Simulation summary

At the PBEsol level, hexagonal SrGaSn [P6$_3$/mmc] shows an E$_f$ of -0.58 eV/atom. According to r2SCAN, orthorhombic Ba$_5$Ru$_2$O$_{10}$ [C222$_1$] has an E$_f$ of -2.36 eV/atom. At the HSE06 level, Pt6AlGe [I-42m] shows an E$_f$ of -0.66 eV/atom. According to r²SCAN+rVV10, monoclinic AsP$_5$ [Cm] has an E$_f$ of 0.03 eV/atom. At the LDA level, rhombohedral NaSrCaInBr$_6$ [R3] (remark: doubtful: it relaxed to a cell whose proportions differ from the given one's by over 8%) shows an E$_f$ of -2.15 eV/atom. According to r2SCAN, tetragonal Mn$_2$Fe$_3$Pb [I4$_1$/amd] has an E$_f$ of 0.26 eV/atom. At the r²SCAN+U level, a substitutionally disordered alloy of Fe$_{0.25}$Sc$_{0.75}$F$_3$ [R$\bar{3}$c] shows an E$_f$ of -3.86 eV/atom. At the HSE06 level, Mg2ZrTi3O10 [Cm] shows an E$_f$ of -3.19 eV/atom.